Compound  Symmetry  Theory  Energy of mixing from Cs2NiBi2 and Rb2NiBi2 in the Cmcm structure [meV/atom]
Cs3RbNi2Bi4  Amm2  DFT (r2SCAN)  -4.294